DFT results

At the r2SCAN+rVV10 level, Ca5AsS4 (space group I4/m) shows a unit cell volume of 472.6 Å³, a number of formula units Z of 2 and a volume per atom of 23.63 Å³. According to r2SCAN+U, Fe2KF6 (space group P4/nmm) has a cell volume V (Z = 2) of 257.8 Å³. According to GAM, SrSiO3 (space group Pm-3m) has a unit cell volume (Z = 1) of 50.86 Å³. According to PET-OMAD-S (machine-learned potential), parascandolaite (MgKF3) has a cell volume of 63.59 Å³ and a number of atoms in the cell of 5. At the DFT-PBEsol level, Mg2BaO3 (space group P-3m1) shows a unit cell volume (Z = 1) of 76.32 Å³. At the DFT-PBE level, α-Li2O shows a unit cell volume of 99.37 Å³, a number of atoms in the cell of 12 and a volume per atom of 8.281 Å³. According to DFT-HSE06, Pd2KP2 (space group I4/mmm) has a unit-cell volume (10 atoms) of 219.3 Å³. According to optB86b-vdW, Li5NaH4At2 (space group C222) has a volume of the conventional unit cell of 383.3 Å³, a number of formula units Z of 2 and a volume per atom of 15.97 Å³. At the DFT-r2SCAN level, GaZn2Au7 (space group C2/c) shows a unit cell volume (Z = 4) of 670.0 Å³. At the DFT-PBEsol level, BeZnGe2Bi4 (space group I-4) shows a unit cell volume of 469.8 Å³ and a number of formula units Z of 2. At the r2SCAN+rVV10 level, half-Heusler LiZnAs (space group F-43m) shows a volume of the unit cell of 203.5 Å³, a number of formula units Z of 4 and a volume per atom of 16.96 Å³. At the PET-OMat-S (machine-learned potential) level, ZnTe (space group P6422) shows a unit-cell volume of 159.4 Å³, a number of formula units Z of 3 and a volume per atom of 26.56 Å³. At the PET-MAD-S 1.6 (machine-learned potential) level, ZnMg3Te4 (space group R-3m) shows a unit cell volume (hexagonal axes) of 618.4 Å³ and a number of formula units Z of 3. At the DFT-r2SCAN level, Zn8Co7FeMn4 (space group P1) shows a unit cell volume (Z = 1) of 253.8 Å³. At the BLYP level, 1T-SnSe2 (space group P-3m1) (remark: it relaxed far from the starting structure) shows a unit cell volume of 157.8 Å³ and a number of formula units Z of 1. At the DFT-r2SCAN level, V2NaRbO6 (space group C2/c) shows a volume of the unit cell of 623.2 Å³, a number of formula units Z of 4 and a volume per atom of 15.58 Å³.